Calculated properties

Crystal, Space group, Method, Result
V7Cr intermetallic, P-4m2, r2SCAN+rVV10, formation energy per atom 0.1 eV per atom
Ag2 Hg1 O1 Se2 Si1 Te1, Cm, HSE, mean Te–neighbor distance (4 nearest neighbors) 2.711 Å; mean Se–neighbor distance (4 nearest neighbors) 2.597 Å